Computed values

| crystal | space group | theory | remark | result |
|---|---|---|---|---|
| calcite-type GaBO₃ | R3̄c | r²SCAN | - | magnetic moment 0.00 μB/formula unit |
| Zr₄CN₃ | I4/mmm | GGA-PBEsol | - | total magnetic moment 0.00 μB per formula unit |
| NiPbF₆ | R3̄ | optB88-vdW | other calculations of this phase find no net moment | net moment 2.01 μB/formula unit |
| CoNbO₄ | C2/m | r²SCAN | - | magnetic moment 0.00 μB per formula unit |